DFT results

Task: estimate the DFT (r2SCAN) result for tetragonal Al3 Cu12 Zn1 [P4/mmm] (remark: metallic, and in good metals electrons carry most of the heat).
Answer: bulk over shear modulus 3.25, longitudinal sound speed 5.20 km/s, transverse sound speed 2.43 km/s, mean sound speed 2.74 km/s, Debye temperature 356 K and minimum lattice thermal conductivity 1.1 W/(m K)

Q: What does DFT (r2SCAN) give for cubic Ga3 Rh1 Sc1 [Pm3̄m] (remark: metallic, and in good metals electrons carry most of the heat)?
A: The bulk over shear modulus is 2.19, the longitudinal sound speed is 5.22 km/s, the transverse sound speed is 2.78 km/s, the mean sound speed is 3.11 km/s, the Debye temperature is 367 K and the minimum lattice thermal conductivity is 0.94 W/(m K).

Q: What does DFT (r2SCAN) give for cubic thorium dodecaboride (ThB₁₂) [Fm3̄m] (remark: metallic, and in good metals electrons carry most of the heat)?
A: The bulk over shear modulus is 1.07, the longitudinal sound speed is 9.82 km/s, the transverse sound speed is 6.34 km/s, the mean sound speed is 6.95 km/s, the Debye temperature is 1017 K and the minimum lattice thermal conductivity is 3.0 W/(m K).

Task: estimate the DFT (r2SCAN) result for Mg9InAl2 [P4/mmm] (remark: metallic, and in good metals electrons carry most of the heat).
Answer: bulk over shear modulus 1.78, longitudinal sound speed 5.71 km/s, transverse sound speed 3.23 km/s, mean sound speed 3.60 km/s, Debye temperature 387 K and minimum lattice thermal conductivity 0.88 W/(m K)

Q: What does DFT (r2SCAN) give for tetragonal Ca1 Rh5 Sc4 [P4/mmm] (remark: metallic, and in good metals electrons carry most of the heat)?
A: The bulk over shear modulus is 2.25, the longitudinal sound speed is 5.31 km/s, the transverse sound speed is 2.80 km/s, the mean sound speed is 3.14 km/s, the Debye temperature is 362 K and the minimum lattice thermal conductivity is 0.91 W/(m K).

Q: What does DFT (r2SCAN) give for trigonal Bi2 O6 Ra1 [P3̄1m]?
A: The bulk over shear modulus is 2.44, the longitudinal sound speed is 3.92 km/s, the transverse sound speed is 2.02 km/s, the mean sound speed is 2.26 km/s, the Debye temperature is 256 K and the minimum lattice thermal conductivity is 0.64 W/(m K).

Q: What does r2SCAN+rVV10 give for monoclinic Fe1 K1 Se2 [C2/c]?
A: The bulk over shear modulus is 2.04, the longitudinal sound speed is 3.04 km/s, the transverse sound speed is 1.66 km/s, the mean sound speed is 1.85 km/s, the Debye temperature is 184 K and the minimum lattice thermal conductivity is 0.39 W/(m K).

Task: estimate the DFT (r2SCAN) result for tetragonal Al2 Cr1 Fe1 Ir2 Ti2 [P4̄m2] (remark: metallic, and in good metals electrons carry most of the heat).
Answer: bulk over shear modulus 1.72, longitudinal sound speed 5.84 km/s, transverse sound speed 3.34 km/s, mean sound speed 3.71 km/s, Debye temperature 460 K and minimum lattice thermal conductivity 1.2 W/(m K)

Task: estimate the r2SCAN+U result for triclinic Mg8 O16 V5 [P1].
Answer: bulk over shear modulus 1.92, longitudinal sound speed 8.41 km/s, transverse sound speed 4.66 km/s, mean sound speed 5.19 km/s, Debye temperature 715 K and minimum lattice thermal conductivity 2.1 W/(m K)

Q: What does DFT (r2SCAN) give for trigonal Ge2 Ir2 Mg1 Zn3 [P3m1] (remark: metallic, and in good metals electrons carry most of the heat)?
A: The bulk over shear modulus is 2.32, the longitudinal sound speed is 4.75 km/s, the transverse sound speed is 2.49 km/s, the mean sound speed is 2.78 km/s, the Debye temperature is 330 K and the minimum lattice thermal conductivity is 0.86 W/(m K).

Q: What does DFT (r2SCAN) give for orthorhombic Pd2 Pt3 V3 [Immm] (remark: metallic, and in good metals electrons carry most of the heat)?
A: The bulk over shear modulus is 2.09, the longitudinal sound speed is 4.89 km/s, the transverse sound speed is 2.64 km/s, the mean sound speed is 2.95 km/s, the Debye temperature is 360 K and the minimum lattice thermal conductivity is 0.95 W/(m K).

Task: estimate the DFT (r2SCAN) result for LaFeGa4 [Pmma] (remark: metallic, and in good metals electrons carry most of the heat).
Answer: bulk over shear modulus 1.69, longitudinal sound speed 4.35 km/s, transverse sound speed 2.50 km/s, mean sound speed 2.78 km/s, Debye temperature 313 K and minimum lattice thermal conductivity 0.75 W/(m K)